Ti3NbO8 (P2/m)
functional: r²SCAN+U
principal component of the electric field gradient at the niobium site: -1.81 ×10²¹ V/m²
Nb quadrupolar asymmetry parameter η_Q: 0.82
Nb NQCC (absolute value): 14.0 MHz
highest zero-field quadrupole resonance frequency of the Nb nuclei: 2.20 MHz

YZnInTe₃ (Cmcm)
functional: r²SCAN+rVV10
principal component of the electric field gradient at the indium site: -2.21 ×10²¹ V/m²
In quadrupolar asymmetry parameter η_Q: 0.00
In NQCC (absolute value): 41.3 MHz
highest zero-field quadrupole resonance frequency of the In nuclei: 6.89 MHz

Ga₂CrMoO₆ (C2/c)
functional: r²SCAN+U
principal component of the electric field gradient at the gallium site: -3.49 ×10²¹ V/m²
Ga quadrupolar asymmetry parameter η_Q: 0.98
Ga NQCC (absolute value): 14.4 MHz
highest zero-field quadrupole resonance frequency of the Ga nuclei: 8.27 MHz
principal component of the electric field gradient at the chromium site: 1.98 ×10²¹ V/m²
Cr quadrupolar asymmetry parameter η_Q: 0.30

Y3Cu2Zn7 (R-3m)
functional: r²SCAN
principal component of the electric field gradient at the copper site: -1.59 ×10²¹ V/m²
Cu quadrupolar asymmetry parameter η_Q: 0.00
Cu NQCC (absolute value): 8.43 MHz
highest zero-field quadrupole resonance frequency of the Cu nuclei: 4.22 MHz